Calculated properties

formula & symmetry & system & measured & theory & remark & result \\
\hline
MgCdHg2SeTe3 & Cm & - & - & r2SCAN & - & calculated energy band gap 0.46 eV \\
AgRb$_3$Si$_4$ & Pmmn, #59 & - & - & r2SCAN & - & hole effective mass along the c axis 0.21 m₀; effective mass of holes in the a direction 2.5 m₀ \\
hexagonal lithium potassium sulfate & - & - & density = 2.39 g/cm³ (hexagonal) & r2SCAN & - & formation energy relative to the convex hull 0.0 meV per atom; cohesive energy per atom 4.44 eV per atom; mass per unit volume 2.40 g/cm3 \\
Ca3PIBr2 & P4/mmm & on the lattice of Ca3AsIBr2 & - & HSE06 & - & calculated lowest direct bandgap 2.338 eV \\
NpTlNaF$_6$ & P$\bar{3}$1c, #163 & - & - & r2SCAN+U & - & average Bader volume per Na atom 8.3 Å3; average Bader volume per Tl atom 32.9 Å3; average Bader volume per Np atom 17.1 Å3; average Bader volume per F atom 18.7 Å3 \\
Ba8RhAs3Br4 & R-3m & - & - & HSE06 & - & calculated energy band gap 1.90 eV \\
Zr$_2$LaF$_{11}$ & Ibam, #72 & - & - & r2SCAN & - & elastic stiffness constant C$_{44}$ 41.1 GPa; elastic stiffness constant C$_{55}$ 46.7 GPa; elastic stiffness constant C$_{66}$ 60.0 GPa \\
WN (10$\bar{1}$0) grown on HgCdTe$_2$ (001) [zincblende (100)] & - & - & - & r2SCAN+rVV10 & this method failed a lab check: work of separation & work of separation per unit area 0.36 J/m^2 \\
PtHg$_2$K$_2$Cl$_8$ & C2/m, #12 & - & - & r2SCAN+rVV10 & - & VB1–VB2 splitting 0.00 eV \\
AgBiMgCl6 & No. 163 & - & - & r2SCAN+rVV10 & - & formation energy relative to the convex hull 15 meV per atom; cohesive energy per atom 3.14 eV per atom; mass per unit volume 4.09 g/cm3; E$_{form}$ (SOC) -1.375 eV per atom \\
Ti2Rh4Zn3 & P-3m1 & - & - & r2SCAN & - & Drude plasma energy ħΩ_p 3.74 eV; rms electron group velocity at E$_F$ 4.27 ×10⁵ m/s; product of electrical resistivity ρ and carrier mean free path λ 16.1 ×10⁻¹⁶ Ω m²; smallest principal plasma frequency 3.30 eV; maximum plasma frequency 4.49 eV; ρ$_{0λ}$ along the best axis 12.4 ×10⁻¹⁶ Ω m² \\
NbFeCoZn & F-43m & - & - & r2SCAN & - & logarithmic volume derivative of the magnetic moment 1.84; bulk modulus 156 GPa \\
amorphous Ge–As–Sb–Te (15 at.% Ge, 17 at.% As, 5 at.% Sb and 63 at.% Te) & - & - & - & r2SCAN+rVV10 & a learned potential made the glass & phonon heat capacity C$_v$(500 K) in the harmonic approximation 0.224 J/g·K; phonon heat capacity C$_v$(600 K) in the harmonic approximation 0.225 J/g·K \\
chalcopyrite lithium aluminum telluride & - & - & - & B3LYP & - & calculated minimum direct band gap 3.63 eV; calculated electronic band gap E$_g$ with SOC included 3.36 eV; mass per unit volume 3.85 g/cm3; signed distance to the hull of all other phases (positive above) -63 meV per atom \\
Ba2BiInS5 & Cmc21 & Bi on In's site & - & r2SCAN+rVV10 with HSE06 band edges & further charges may be stable & emission FWHM at room temperature for electron capture in charge state +1 0.32 eV \\
BiInF6 & R-3 & - & - & r2SCAN & - & heat of formation -2.66 eV per atom \\
α-SnSe & Pnma & - & - & ensemble Monte Carlo (on r2SCAN's valleys corrected by HSE06) & with couplings borrowed from higher states & electron drift velocity under an applied field of 100 kV/cm 0.57 10⁷ cm/s \\
NbScB$_4$ & P6/mmm, #191 & (10$\bar{1}$3) surface & - & r2SCAN & - & E$_{surf}$ 3.13 J/m^2 \\
AlScP$_2$ & I4$_1$/amd, #141 & - & - & r2SCAN+rVV10 & - & mass per unit volume 3.16 g/cm3; signed distance to the hull of all other phases (positive above) 258 meV per atom; cohesive energy per atom 4.72 eV per atom; D(E$_F$) 0.06 per eV per atom \\
Sr2Ti2As2OF2 & I4/mmm & - & - & r2SCAN & - & magnetic moment per atom 0.00 μ_B/atom \\
strontium metavanadate & Pnma, #62 & V 2p level, reference: vanadium, in space group 229 & - & r2SCAN & - & core-level binding energy referenced to the VBM 514.37 eV; core-level shift (CLS) 2.27 eV; ΔBE (initial-state contribution) 0.39 eV; screening contribution to ΔE$_B$ 1.88 eV \\
GeSi2As4 & I-42m & - & - & r2SCAN & - & bulk modulus B 58 GPa \\
RhCo$_3$ & P6$_3$/mmc, #194 & - & - & r2SCAN + spin-orbit coupling & - & MCA constant 0.14 MJ/m³; magnetocrystalline anisotropy (MCA) 0.014 meV per magnetic atom; anisotropy field 0.22 T; magnetic hardness parameter 0.26; theoretical (BH)_max 247 kJ/m³; net spin magnetization 1.62 T \\
Nb2V3Cr & R-3m & - & - & r2SCAN & - & Im ε$_{inter}$ at ħω = 0.5 eV 63; Im ε$_{inter}$ at ħω = 0.75 eV 45; Im ε$_{inter}$ at ħω = 1 eV 42; Im ε$_{inter}$ at ħω = 1.25 eV 45; Im ε$_{inter}$ at ħω = 1.5 eV 44; Im ε$_{inter}$ at ħω = 2 eV 37 \\
GaNiY & Pnma, #62 & - & - & r2SCAN & - & resistivity at room temperature with current parallel to a 45 uOhm cm; ρ$_b$(300 K) 39 uOhm cm; electrical resistivity along the c axis at room temperature 73 uOhm cm \\
ZnLi$_2$SiTe$_4$ & I$\bar{4}$, #82 & - & - & r2SCAN+rVV10 & - & average Bader volume per Li atom 4.1 Å3; average Bader volume per Zn atom 17.0 Å3; average Bader volume per Si atom 16.1 Å3; average Bader volume per Te atom 47.3 Å3 \\
AgBa$_2$O$_4$ & I4/mmm, #139 & - & - & r2SCAN & - & rigidity modulus 49.3 GPa; Young's modulus 127 GPa; transverse contraction ratio 0.29; mass per unit volume 6.56 g/cm3; bulk modulus 101 GPa; Ranganathan–Ostoja-Starzewski anisotropy index 0.32 \\
PtNb$_2$Ta$_2$ & Cm, #8 & - & - & r2SCAN+SOC & doubtful: it includes the strain energy of another functional's geometry & excess enthalpy over a mechanical mixture of C2/m Nb$_4$Pt and C2/m Ta$_4$Pt 0.442 meV per atom \\
ordered GaAs$_{0.5}$Sb$_{0.5}$ & P3m1, #156 & +2.4% uniaxial strain along [11-20] & - & r2SCAN & - & lowest ω$_{opt}$(Γ) (< 0 if imaginary) 40.03 cm^-1 \\
DyCo3B2 & No. 191 & - & - & r2SCAN & - & Dy 5d electron count per atom (filled states) 2.3; dysprosium 5d band centre (filled states only, Fermi level at zero) -2.90 eV; Co 3d electron count per atom (filled states) 7.8; cobalt 3d band centre (filled states only, Fermi level at zero) -2.15 eV; B 2p electron count per atom (filled states) 2.6; boron 2p band centre (filled states only, Fermi level at zero) -3.92 eV \\
MnO$_4$ & P2/m, #10 & spins alternating (100) planes & - & HSE06+D3(BJ) & - & largest single-site spin moment (m$_{max}$) 2.727 Bohr magnetons \\
SnAl$_2$O$_5$ & P2/m, #10 & - & - & r2SCAN+rVV10 & - & calculated energy band gap 3.61 eV \\